{"formula": "Rb2NaTcO4", "sg": "I-4", "xc": "r2SCAN meta-GGA", "remark": "doubtful", "mean electronic relative permittivity": 3.313, "long-wavelength refractive index (mean over directions)": 1.820}
{"formula": "Sc2Se3", "sg": "R-3c, #167", "xc": "GGA-PBEsol", "remark": "doubtful", "mean electronic relative permittivity": 10.78, "mean lattice thermal conductivity at 300 K [W/(m K)]": 3.994, "lattice thermal conductivity across the c axis at 300 K [W/(m K)]": 3.283, "lattice thermal conductivity along the c axis at 300 K [W/(m K)]": 5.414, "mean lattice thermal conductivity at 300 K with a single isotope of each element [W/(m K)]": 4.047, "long-wavelength refractive index (mean over directions)": 3.283}
{"formula": "Be2ZnHgS4", "sg": "P-42m", "xc": "AK13", "mean electronic relative permittivity": 5.309, "long-wavelength refractive index (mean over directions)": 2.304, "birefringence (extraordinary less ordinary index)": 0.063}
{"formula": "Zn2TaN3", "sg": "Cmc2_1, #36", "xc": "r2SCAN+D3(BJ)-ATM", "mean electronic relative permittivity": 6.361, "long-wavelength refractive index (mean over directions)": 2.522}